First-principles data

r2SCAN with HSE06 band edges gives a vacant Ag site in AgSO3F [No. 4] (2a position (0.21, 0, 0.19), optimal growth conditions for forming this defect) (remark: further charges may be stable; Its formation energy is below zero at every Fermi level, so either the crystal takes up this defect in bulk, or a competing phase that would limit it isn't listed) a formation energy with Fermi level in mid gap of -0.87 eV.
r²SCAN predicts that CrP2O8 [No. 15] (at a temperature of 300 K) has a median free path (heat carriers) of 19 nm, a median speed (heat carriers) of 3.3 km/s and a median lifetime (heat carriers) of 5.0 ps.